First-principles data

the study of adsorption in HSE06 (starting from r²SCAN's structures) run on W2B (001) in I4/mcm finished: ΔE_H* (HSE06) = -0.935 eV